Calculated properties

YRu2Cd3 (space group P6/mmm) was studied in PBEsol+DMFT, where its γ<sub>el</sub> equals 20.772 mJ/(mol K²).
diniobium carbide (Nb2C) (space group P-3m1) (-1.2% strain applied along the [0001] axis) was studied in PBEsol+DMFT, where its γ<sub>el</sub> equals 3.222 mJ/(mol K²). Measurements on unstrained NbC0.5 (alloy, orthorhombic) find a Sommerfeld coefficient of 0.839 mJ/(mol K²).